[r2SCAN] AuTa3 (#123): real part of the dielectric function at 633 nm = -5.7, absorptive part ε2 of the complex permittivity for 633 nm light = 19
[r2SCAN] GaTiZr (#194): real part of the dielectric function at 633 nm = 3.0, absorptive part ε2 of the complex permittivity for 633 nm light = 21
[r2SCAN] Cu2Pd (#12): real part of the dielectric function at 633 nm = -10, absorptive part ε2 of the complex permittivity for 633 nm light = 17
[r2SCAN] Au4Cu3Pd (#123): real part of the dielectric function at 633 nm = -11, absorptive part ε2 of the complex permittivity for 633 nm light = 11